Simulation summary

When F₂Hg₂O₂Se (No. 13) is calculated with r²SCAN+rVV10, the cell volume is 242.5 Å³ and the number of atoms in the cell is 14.
When Hf₂RuTi (No. 123) is calculated with DFT-PBEsol, the unit cell volume is 70.95 Å³ and the number of atoms in the cell is 4.
When NbTa₃W₂ (No. 123) is calculated with DFT-r2SCAN, the conventional cell volume is 103.3 Å³, the number of formula units Z is 1 and the volume per atom is 17.21 Å³.
When As₂Ni₂O₈Sr (No. 148) is calculated with r²SCAN+U+rVV10, the cell volume V (hexagonal axes) is 460.2 Å³, the number of atoms in the cell is 39 and the volume per atom is 11.80 Å³.
When BrCl₂ILi₄ (No. 82) is calculated with DFT-HSE06, the unit cell volume is 390.4 Å³, the number of formula units Z is 2 and the volume per atom is 24.40 Å³.
When Cs₃In₂LaS₆ (No. 8) is calculated with PET-OMat-S (machine-learned potential), the unit-cell volume (Z = 2) is 708.9 Å³.
We ran DFT-r2SCAN on B₆Dy₂Fe (No. 51) and found that its volume of the conventional unit cell (Z = 2) is 185.2 Å³.
We ran DFT-PBEsol on CsF₂I (No. 166) and found that its volume of the unit cell (hexagonal axes, Z = 3) is 316.1 Å³.
When SeV (No. 194) is calculated with SevenNet-l3i5 (machine-learned potential), the unit cell volume (4 atoms) is 71.01 Å³.
When As₂La₄O₄P₂PdPt₃ (No. 42) is calculated with MACE-MPA-0 (machine-learned potential), the unit cell volume is 1151 Å³ and the number of formula units Z is 4.
When C8H8O2Te2 (P-1) is calculated with rVV10, the volume of the conventional unit cell is 229.9 Å³ and the number of formula units Z is 1.
We ran MACE-MPA-0 (machine-learned potential) on BaMn2PAs (I4mm) and found that its cell volume is 194.9 Å³, its number of formula units Z is 2 and its volume per atom is 19.49 Å³.
When ReV₂WZr₂ (No. 12) is calculated with DFT-r2SCAN, the volume of the unit cell (12 atoms) is 206.2 Å³.
We ran DFT-r2SCAN on Br₄CsFr₃I₄ (No. 38) and found that its unit-cell volume is 1237 Å³, its number of formula units Z is 2 and its volume per atom is 51.52 Å³.
When V3Al4 (Immm) is calculated with DFT-r2SCAN, the volume of the conventional unit cell (Z = 2) is 200.5 Å³.
When AgInTe₂ (No. 122) is calculated with DFT-PBE, the unit-cell volume is 560.7 Å³ and the number of formula units Z is 4.